DFT results

r²SCAN run on Nb2WB2 (niobium tungsten boride) (P4/mbm), (201) facet finished: surface energy = 3.23 J/m²
r²SCAN run on NaFeNbSe3 (sodium iron niobium selenide) (P21/m) finished: elastic constant (C44) = 39.3 GPa, elastic constant (C55) = 24.4 GPa, elastic constant (C66) = 26.9 GPa, elastic constant (C15) = -0.2 GPa, elastic constant (C25) = 3.0 GPa, elastic constant (C35) = 21.5 GPa
MS0 run on delta-AuSn finished: density of states within about 0.4 eV of the Fermi level = 0.320 states/eV per atom
r²SCAN+SOC run on AgPdIn2Bi2 intermetallic (F222) finished: density of states within about 0.2 eV of the Fermi level = 0.413 states/eV per atom